At the r2SCAN+rVV10 with HSE06 band edges level, dysprosium substituting for indium in InAsS$_3$ (space group Pnma, No. 62) (optimal growth conditions for forming the defect) shows a defect formation energy at the valence band maximum (q = +2) of 0.12 eV and a defect formation energy at the valence band maximum (q = 0) of 0.59 eV. According to r2SCAN+rVV10 with HSE06 band edges, a Ce(Tb) center in Rb2TbScTe4 (space group P2/m, no. 10) (in the growth that favours it most) has a defect formation energy at the valence band maximum (q = +1) of -0.12 eV and a defect formation energy at the valence band maximum (q = 0) of 0.14 eV. According to r2SCAN+rVV10 with HSE06 band edges, a C(As) center in HgInAsSe (space group R3m, no. 160) (in the growth that favours it most) has a defect formation energy at the valence band maximum (q = +1) of 4.41 eV, a defect formation energy at the valence band maximum (q = 0) of 3.67 eV and a defect formation energy at the valence band maximum (q = -1) of 3.69 eV. At the r2SCAN with HSE06 band edges level, N on O's site in Sr3Al3Ge2SbO14 (space group P321) (site 6g at 0.16 0.7 0.33, in the growth that favours it most) shows a defect formation energy at the valence band maximum (q = +3) of 0.82 eV, a defect formation energy at the valence band maximum (q = +2) of 1.00 eV, a defect formation energy at the valence band maximum (q = +1) of 2.23 eV, a defect formation energy at the valence band maximum (q = 0) of 3.55 eV and a defect formation energy at the valence band maximum (q = -1) of 6.14 eV. At the r2SCAN+rVV10 with HSE06 band edges level, interstitial Li in AcCl3 (space group P63/m) (in the growth that favours it most) (remark: further charges may be stable) shows a defect formation energy at the valence band maximum (q = +1) of -4.94 eV and a defect formation energy at the valence band maximum (q = 0) of 0.88 eV. At the r2SCAN with HSE06 band edges level, a Ta(Ti) center in Ba4TiN4 (space group P-1, no. 2) (in equilibrium with the phases into which the crystal would decompose) (remark: further charges may be stable) shows a defect formation energy at the valence band maximum (q = +1) of -1.37 eV and a defect formation energy at the valence band maximum (q = 0) of 0.28 eV. At the r2SCAN+rVV10 with HSE06 band edges level, a Cd(i) center in greenockite (CdS) (in the growth that favours it most) (remark: further charges may be stable) shows a defect formation energy at the valence band maximum (q = +2) of -1.48 eV, a defect formation energy at the valence band maximum (q = +1) of 0.33 eV and a defect formation energy at the valence band maximum (q = 0) of 2.33 eV. At the r2SCAN+rVV10 with HSE06 band edges level, a H(i) center in InAlSb2 (space group I-42d, no. 122) (in the growth that favours it most) shows a defect formation energy at the valence band maximum (q = +1) of 1.38 eV and a defect formation energy at the valence band maximum (q = -1) of 2.40 eV. At the r2SCAN with HSE06 band edges level, a F(O) center in cubic perovskite SrSiO3 (in the growth that favours it most) (remark: further charges may be stable) shows a defect formation energy at the valence band maximum (q = +1) of -2.42 eV. At the r2SCAN with HSE06 band edges level, Zn vacancy in ZnGa2GeN4 (space group I-42m) (in equilibrium with the phases into which the crystal would decompose) shows a defect formation energy at the valence band maximum (q = +4) of 5.28 eV, a defect formation energy at the valence band maximum (q = +2) of 5.57 eV, a defect formation energy at the valence band maximum (q = -1) of 6.53 eV and a defect formation energy at the valence band maximum (q = -2) of 8.08 eV. According to r2SCAN with HSE06 band edges, a Mg(Lu) center in LuY3O6 (space group C2, no. 5) (site 4c at 0.25 0.28 0.22, in the growth that favours it most) has a defect formation energy at the valence band maximum (q = +1) of 1.38 eV, a defect formation energy at the valence band maximum (q = 0) of 2.23 eV and a defect formation energy at the valence band maximum (q = -1) of 3.42 eV. According to r2SCAN with HSE06 band edges, a Ca(K) center in KPO3 (space group P21/c, no. 14) (site 4e at 0.23 0.08 0.88, in the growth that favours it most) has a defect formation energy at the valence band maximum (q = +1) of -3.28 eV, a defect formation energy at the valence band maximum (q = 0) of 2.75 eV and a defect formation energy at the valence band maximum (q = -1) of 7.36 eV. According to r2SCAN with HSE06 band edges, Si vacancy in Li4Ca2MgSi2N6 (space group C2/m) (in the growth that favours it most) has a defect formation energy at the valence band maximum (q = +4) of 1.81 eV, a defect formation energy at the valence band maximum (q = +2) of 1.17 eV, a defect formation energy at the valence band maximum (q = +1) of 2.98 eV, a defect formation energy at the valence band maximum (q = -1) of 7.31 eV, a defect formation energy at the valence band maximum (q = -2) of 8.74 eV and a defect formation energy at the valence band maximum (q = -3) of 10.65 eV. At the r2SCAN+rVV10 with HSE06 band edges level, interstitial Se in Zn4TeSe3 (space group P-43m) (in the growth that favours it most) shows a defect formation energy at the valence band maximum (q = +1) of 2.23 eV, a defect formation energy at the valence band maximum (q = 0) of 2.38 eV and a defect formation energy at the valence band maximum (q = -1) of 4.85 eV. According to r2SCAN+rVV10 with HSE06 band edges, Br on S's site in β-GaS (space group P63/mmc) (in the growth that favours it most) has a defect formation energy at the valence band maximum (q = +1) of -0.15 eV, a defect formation energy at the valence band maximum (q = 0) of 1.50 eV and a defect formation energy at the valence band maximum (q = -1) of 3.36 eV. According to r2SCAN+rVV10 with HSE06 band edges, N on S's site in HgCdS2 (space group Pna21) (site 4a at 0.08 0.62 0.63, in the growth that favours it most) has a defect formation energy at the valence band maximum (q = +3) of 3.19 eV, a defect formation energy at the valence band maximum (q = +2) of 3.55 eV and a defect formation energy at the valence band maximum (q = -1) of 4.69 eV.